DFT-PBEsol predicts that Li2RhBi (space group F-43m) (wavelength: 633, thickness: 10) has a redness a* of -10, a yellowness b* of 35, a chroma C* of 37, a share of sunlight that a flat surface absorbs of 40 %, a transmittance of daylight through a film 10 nm thick of 49 % and a width of the hyperbolic range of photon energy of 0.00 eV. DFT-PBEsol gives Pb2CdAuO6 (space group Cmmm) (wavelength: 633, thickness: 200) a redness a* of 1, a yellowness b* of -4, a chroma C* of 4, a share of sunlight that a flat surface absorbs of 72 %, a transmittance of daylight through a film 200 nm thick of 4 % and a width of the hyperbolic range of photon energy of 0.56 eV. DFT-PBEsol gives Ba2ThS3 (space group P-3m1) (wavelength: 633, thickness: 200) a redness a* of -8, a yellowness b* of 3, a chroma C* of 9, a share of sunlight that a flat surface absorbs of 60 %, a transmittance of daylight through a film 200 nm thick of 2 % and a width of the hyperbolic range of photon energy of 0.14 eV. DFT-PBEsol gives BaAgO2 (space group P4/mmm) (wavelength: 633, thickness: 200) a redness a* of 21, a yellowness b* of 8, a chroma C* of 22, a share of sunlight that a flat surface absorbs of 57 % and a width of the hyperbolic range of photon energy of 1.59 eV. DFT-r2SCAN gives CsIr2Bi2 (space group I4/mmm) (wavelength: 560, thickness: 10) a redness a* of -4, a yellowness b* of 6, a chroma C* of 7, a share of sunlight that a flat surface absorbs of 62 %, a transmittance of daylight through a film 10 nm thick of 34 % and a width of the hyperbolic range of photon energy of 0.00 eV. DFT-PBEsol predicts that HfZrN2 (space group R-3m) (wavelength: 633, thickness: 10) has a redness a* of -3, a yellowness b* of 12, a chroma C* of 13, a share of sunlight that a flat surface absorbs of 12 %, a transmittance of daylight through a film 10 nm thick of 64 % and a width of the hyperbolic range of photon energy of 0.00 eV. DFT-PBEsol predicts that NaLi5Sn2 (space group R3m) (wavelength: 633, thickness: 10) has a redness a* of -8, a yellowness b* of -33, a chroma C* of 34, a share of sunlight that a flat surface absorbs of 41 %, a transmittance of daylight through a film 10 nm thick of 62 % and a width of the hyperbolic range of photon energy of 0.00 eV. DFT-r2SCAN predicts that BaCuBiAs (space group I4/mmm) (wavelength: 555, thickness: 10) has a redness a* of 17, a yellowness b* of 5, a chroma C* of 17, a share of sunlight that a flat surface absorbs of 44 % and a width of the hyperbolic range of photon energy of 1.26 eV. DFT-r2SCAN gives HgTaS2 (space group Pbcm) (wavelength: 835, thickness: 10) a redness a* of 6, a yellowness b* of -8, a chroma C* of 10, a share of sunlight that a flat surface absorbs of 60 %, a transmittance of daylight through a film 10 nm thick of 72 % and a width of the hyperbolic range of photon energy of 1.49 eV.